Simulation summary

optB88-vdW run on B2 TiRu [Pm-3m] finished: volume of the conventional unit cell = 29.12 Å³, number of formula units Z = 1
PBEsol run on Ta3TiW2C3 [P3m1] finished: volume of the conventional unit cell (Z = 1) = 116.7 Å³
r2SCAN+D4 run on Sc2Ti2O7 [Fd-3m] finished: volume of the conventional unit cell = 933.7 Å³, number of formula units Z = 8
r2SCAN run on CoIrCu4In6 [C2/m] finished: volume of the conventional unit cell = 389.9 Å³, number of atoms in the cell = 24, volume per atom = 16.25 Å³
HSE06 run on Au8Zn3 [C2/m] finished: volume of the conventional unit cell = 367.9 Å³, number of atoms in the cell = 22
r2SCAN+U run on Co2ScSnO6 [R3] finished: volume of the conventional unit cell (hexagonal axes, 30 atoms) = 321.3 Å³, volume per atom = 10.71 Å³
LDA run on ordered CdSe0.5Te0.5 [P3m1] finished: volume of the conventional unit cell (4 atoms) = 119.0 Å³, volume per atom = 29.76 Å³
r2SCAN run on LiCo(PO4)F [P-1] finished: volume of the conventional unit cell = 154.2 Å³, number of atoms in the cell = 16
PBEsol run on Cr2Co5Ir [I4/mmm] (remark: doubtful) finished: volume of the conventional unit cell (Z = 2) = 174.7 Å³
r2SCAN run on magnesite (MgCO3) finished: volume of the conventional unit cell (hexagonal axes, Z = 6) = 278.4 Å³
r2SCAN+rVV10 run on NaTi6B10Sb2 [P-3m1] finished: volume of the conventional unit cell (Z = 1) = 209.8 Å³
r2SCAN run on Hf3TiRu2 [Amm2] finished: volume of the conventional unit cell = 211.5 Å³, number of formula units Z = 2